Calculated properties

Calculations on Sn4W7S14Cl8 (P3) with r2SCAN+rVV10 yield a cell volume V (33 atoms) of 771.9 Å³. Calculations on Nb5As6 (P63/mcm) with DFT-PBEsol yield a cell volume of 399.9 Å³ and a number of formula units Z of 2. Calculations on Ca$_{5}$Ge$_{2}$N$_{6}$ (C2/c) with r2SCAN+rVV10 yield a volume of the unit cell (52 atoms) of 773.8 Å³ and a volume per atom of 14.88 Å³. With rVV10, we obtain for Ge$_{2}$Sb$_{2}$Se$_{5}$ (R3m) a volume of the conventional unit cell (hexagonal axes, Z = 3) of 730.8 Å³. With DFT-PBEsol, we obtain for GaIn$_{3}$PAs$_{2}$Sb (Pm) a conventional cell volume of 220.6 Å³, a number of atoms in the cell of 8 and a volume per atom of 27.57 Å³. Calculations on Y$_{5}$O (R$\bar{3}$m) with optPBE-vdW yield a volume of the conventional unit cell (hexagonal axes, Z = 3) of 475.1 Å³ and a volume per atom of 26.39 Å³. With PET-OMat-S (machine-learned potential), we obtain for Ag$_{3}$Au$_{3}$Mg$_{2}$ (Immm) a unit cell volume of 288.6 Å³, a number of atoms in the cell of 16 and a volume per atom of 18.04 Å³. Calculations on GaInCuKTe$_{4}$ (I$\bar{4}$) with HISS+SOC (remark: doubtful: it relaxed to a cell whose proportions differ from the given one's by over 8%) yield a cell volume (16 atoms) of 544.8 Å³. Calculations on Au$_{7}$PdCu (P312) with DFT-HSE06 yield a unit cell volume (9 atoms) of 150.7 Å³. Calculations on PtZnF$_{6}$ (P$\bar{3}$1c) with DFT-r2SCAN yield a unit cell volume (Z = 2) of 193.9 Å³. With DFT-r2SCAN, we obtain for Zn$_{2}$CuCa$_{2}$P$_{3}$ (P6$_{3}$/mmc) a unit cell volume (16 atoms) of 299.2 Å³ and a volume per atom of 18.70 Å³. Calculations on InAlN2 (Pmn21) with PET-MAD-S 1.6 (machine-learned potential) yield a unit cell volume (8 atoms) of 101.8 Å³. With r2SCAN+SOC, we obtain for Hf$_{2}$Sb (I4/mmm) a volume of the conventional unit cell of 129.7 Å³ and a number of formula units Z of 2. With DFT-PBEsol, we obtain for NaSe (P6$_{3}$/mmc) a volume of the conventional unit cell (8 atoms) of 197.2 Å³ and a volume per atom of 24.65 Å³. With DFT-r2SCAN, we obtain for SrMg3SiN4 (I41/a) a cell volume V of 1797 Å³ and a number of atoms in the cell of 144. With TM, we obtain for SnPt$_{6}$Ta (P4/mmm) a unit cell volume of 126.5 Å³ and a number of atoms in the cell of 8. Calculations on L12 Pt$_{3}$Ti with r2SCAN+SOC yield a unit cell volume (4 atoms) of 60.16 Å³ and a volume per atom of 15.04 Å³. With DFT-HSE06, we obtain for monoclinic Te2SeSO8 (Cm) a unit cell volume (24 atoms) of 374.4 Å³. Calculations on AlFeTi (Amm2) with DFT-r2SCAN yield a volume of the conventional unit cell (24 atoms) of 343.9 Å³. With PET-OMAD-S (machine-learned potential), we obtain for cubic Cu6PbWSe8 (F-43m) a unit cell volume (Z = 4) of 1424 Å³ and a volume per atom of 22.24 Å³. With r2SCAN+D4, we obtain for BiHgO2Br (P21/m) a unit cell volume (Z = 2) of 207.8 Å³ and a volume per atom of 20.78 Å³. With PET-MAD-S 1.6 (machine-learned potential), we obtain for AlGa$_{3}$P$_{2}$As$_{2}$ (P3m1) a volume of the unit cell of 172.6 Å³ and a number of formula units Z of 1. Calculations on SbAsO3 (Pna21) with r2SCAN+rVV10 yield a unit cell volume of 335.0 Å³ and a number of formula units Z of 4. With PET-OMAD-S (machine-learned potential), we obtain for K2HgO2 (I4/mmm) a cell volume of 209.7 Å³ and a number of formula units Z of 2.